According to MACE-MPA-0 (machine-learned potential), LiGaO2 (P41212) has a unit cell volume (16 atoms) of 187.5 Å³.
At the r2SCAN meta-GGA level, AgAuTlBiCl6 (#146) shows a cell volume (hexagonal axes) of 872.8 Å³, a number of atoms in the cell of 30 and a volume per atom of 29.09 Å³.
At the r2SCAN+rVV10 level, Dy(H2PO2)3 (#12) shows a volume of the conventional unit cell (Z = 4) of 794.2 Å³ and a volume per atom of 12.41 Å³.
At the DFT-LDA level, C8H19AlCl2N2 (#4) shows a volume of the unit cell of 554.7 Å³, a number of formula units Z of 2 and a volume per atom of 8.668 Å³.